Computed values

crystal & symmetry & theory & result & observed \\
\hline
BaTaO$_2$N & #99 & r2SCAN & energy above hull (E$_{hull}$) 48 meV per atom; cohesive energy of the solid 6.70 eV per atom; mass density 8.48 g/cm³; spin-orbit-corrected formation energy per atom -2.608 eV per atom & - \\
Sr2Cr2OSe2F2 & I4/mmm & r2SCAN & energy above hull (E$_{hull}$) 56 meV per atom; cohesive energy of the solid 4.74 eV per atom; mass density 5.18 g/cm³ & - \\
Rb$_3$CrF$_7$ & #127 & r2SCAN+U & energy above hull (E$_{hull}$) 2 meV per atom; mass density 3.87 g/cm³ & - \\
C18H8N4O2 & C2/m & r2SCAN+rVV10 & energy above hull (E$_{hull}$) 273 meV per atom; cohesive energy of the solid 5.71 eV per atom; mass density 1.71 g/cm³ & - \\
BaCa(HPO$_4$)$_2$ & #14 & r2SCAN & energy above hull (E$_{hull}$) 0.0 meV per atom; cohesive energy of the solid 5.34 eV per atom; mass density 3.65 g/cm³ & - \\
BaCrF$_4$ & #12 & r2SCAN+U & energy above hull (E$_{hull}$) 75 meV per atom; mass density 4.18 g/cm³ & - \\
LiCuPtO$_4$ & #74 & r2SCAN & energy above hull (E$_{hull}$) 0.0 meV per atom; cohesive energy of the solid 4.25 eV per atom; mass density 7.33 g/cm³; spin-orbit-corrected formation energy per atom -1.049 eV per atom & - \\
Bi$_2$CuPtO$_6$ & #14 & r2SCAN+U & energy above hull (E$_{hull}$) 71 meV per atom; mass density 9.85 g/cm³; spin-orbit-corrected formation energy per atom -0.963 eV per atom & - \\
TlAs4O6Br & P6/mmm & r2SCAN+rVV10 & energy above hull (E$_{hull}$) 0.0 meV per atom; cohesive energy of the solid 4.01 eV per atom; mass density 5.26 g/cm³; spin-orbit-corrected formation energy per atom -1.225 eV per atom & - \\
K$_2$VP$_2$S$_7$ & #12 & r2SCAN+rVV10 & energy above hull (E$_{hull}$) 0.0 meV per atom; cohesive energy of the solid 3.88 eV per atom; mass density 2.37 g/cm³ & - \\
HgICl$_2$ & #2 & r2SCAN+rVV10 & energy above hull (E$_{hull}$) 68 meV per atom; cohesive energy of the solid 1.77 eV per atom; mass density 4.62 g/cm³; spin-orbit-corrected formation energy per atom -0.563 eV per atom & - \\
ScZrTaO$_6$ & #102 & r2SCAN & energy above hull (E$_{hull}$) 37 meV per atom; cohesive energy of the solid 7.39 eV per atom; mass density 6.26 g/cm³; spin-orbit-corrected formation energy per atom -3.530 eV per atom & - \\
C$_8$H$_{12}$O$_4$S & #4 & r2SCAN+rVV10 & energy above hull (E$_{hull}$) 197 meV per atom; cohesive energy of the solid 4.53 eV per atom; mass density 1.54 g/cm³ & - \\
SrNb2O6 & P63/mcm & r2SCAN & energy above hull (E$_{hull}$) 39 meV per atom; cohesive energy of the solid 6.62 eV per atom; mass density 4.71 g/cm³ & SrNb2O6 (monoclinic, P21/c): density 5.11 g/cm³ (298 K) \\
Ba2ZnPaS5 & Cmc21 & r2SCAN+rVV10 & energy above hull (E$_{hull}$) 14 meV per atom; cohesive energy of the solid 5.13 eV per atom; mass density 5.14 g/cm³; spin-orbit-corrected formation energy per atom -1.976 eV per atom & - \\
Ba3Si4P6 & P21/m & r2SCAN & energy above hull (E$_{hull}$) 0.0 meV per atom; cohesive energy of the solid 4.29 eV per atom; mass density 3.72 g/cm³ & - \\